Simulation summary

[AMSET without the carriers' screening of phonons (r2SCAN's bands fitted to HSE06's, with spin-orbit coupling)] Ba3Rh(CN)3 [P63/m]: fraction of hole scattering due to polar phonons in the pure crystal at 600 K = 97 %, ratio of the maximum p-type power factor along the best axis to the worst-axis power factor at the same carrier concentration (AMSET, 600 K) = 7.7, AMSET best-axis power factor S²σ at optimal hole doping at 600 K = 10.8 μW/(cm K²), AMSET electrical conductivity at 600 K for a hole concentration of 10¹⁹ cm⁻³ = 2 S/cm, μ_h (p = 10¹⁹ cm⁻³, 600 K, AMSET) = 1 cm2/V·s